HSE06 hybrid DFT gives a Va_Cl center in triclinic TlRe3Se4Cl2 in P-1 (2i Wyckoff site with reduced coordinates (0.08, 0.92, 0.24)) a transition level above valence band (+1/0) of 1.24 eV and a transition level below conduction band (+1/0) of 0.95 eV.

r2SCAN meta-GGA gives Sc3Zr3MnAs2 in P-62m a net magnetic moment of 0.15 μB/atom.